Simulation summary

At the r2SCAN+rVV10 level, Ba2PtAu3Sb4 (space group #115) shows an unscreened intraband plasma energy of 3.97 eV, a lowest principal unscreened plasma frequency of 2.45 eV, a position of the lowest plasmon resonance of 11.51 eV, a solar absorptance αs (opaque) of 43 %, a luminous transmittance T_lum for a 10 nm thin film of 31 % and a spectral width of the indefinite-permittivity range of 0.00 eV.